Simulation summary

[r²SCAN+rVV10] YAlTe3 [Cmc21]: total spin moment = 0.00 μB/formula unit
[r²SCAN] rhombohedral Pd3PtAl3Si [R3]: net moment = 0.00 μB/formula unit